First-principles data

When orthorhombic Ca₅P₃ [Pnma] is calculated with r2SCAN+rVV10, the number of interstitial electrons per formula unit is 0.29.
When Ca6Si2O [Fm-3m] is calculated with r2SCAN, the number of interstitial electrons per formula unit is 0.98.
When orthorhombic Y₄C₂P [Cmcm] is calculated with r2SCAN, the number of interstitial electrons per formula unit is 0.10.
When monoclinic GaIn₂Mg₆ [C2/m] is calculated with r2SCAN, the number of interstitial electrons per formula unit is 0.05.
When tetragonal ScY₃La₁₂ [P4/mmm] is calculated with r2SCAN, the number of interstitial electrons per formula unit is 0.02.
We ran r2SCAN on monoclinic Ag₂Rh₃Ba₈ [C2/m] and found that its number of interstitial electrons per formula unit is 0.11.
When triclinic HfSc₃Y [P1̄] is calculated with r2SCAN, the number of interstitial electrons per formula unit is 0.13.
When Sc12Ni6Si [Im-3] is calculated with r2SCAN, the number of interstitial electrons per formula unit is 0.95.